We ran DFT-r2SCAN on PdPtTeO6 in P-31c and found that its shear modulus is 68.4 GPa, its Young's modulus is 178 GPa, its Poisson ratio is 0.30, its density is 8.12 g/cm³, its hydrostatic bulk modulus is 133 GPa and its universal anisotropy index is 0.53.
When Ba2GaTe in Cmcm is calculated with r2SCAN+rVV10, the states at the Fermi level per eV per atom of its element (Ba 5d) is 0.057, the states at the Fermi level per eV per atom of its element (Ga 4s) is 0.006, the states at the Fermi level per eV per atom of its element (Ga 4p) is 0.13, the states at the Fermi level per eV per atom of its element (Te 5s) is 0.001 and the states at the Fermi level per eV per atom of its element (Te 5p) is 0.005.
When Nb5Pd4As4 in #87 is calculated with DFT-r2SCAN, the mean interband ε2 from 800 to 2500 nm is 42.
When GaTaVO6 in #102 is calculated with r2SCAN+U, the electron density of states mass is 21 m_e, the effective density of conduction states at 300 K is 2.4e+21 per cm³, the distance to the next conduction band of its spin is 0.09 eV, the hole mass is 9.7 m_e, the hole density of states mass is 13 m_e and the effective density of valence states at 300 K is 1.2e+21 per cm³.
We ran DFT-r2SCAN on Na4YPu3S8 in #166 and found that its volume is 23.5 Å³/atom.
We ran DFT-HSE06 on ZrRhNiCu in Pmmm (+3% uniaxial strain along [001]) and found that its lowest optical phonon at the zone centre (negative if imaginary) is 136.1 cm⁻¹.
When B11 TiAu is calculated with DFT-r2SCAN, the shear modulus is 69 GPa and the Young's modulus is 180 GPa.
When BSi2P in #122 is calculated with DFT-r2SCAN, the lowest optical phonon at the zone centre (negative if imaginary) is 218.4 cm⁻¹, the mean lattice thermal conductivity at 300 K is 162.5 W/(m K), the lattice thermal conductivity across the c axis at 300 K is 161.0 W/(m K), the lattice thermal conductivity along the c axis at 300 K is 165.5 W/(m K) and the mean lattice thermal conductivity at 300 K with a single isotope of each element is 173.2 W/(m K).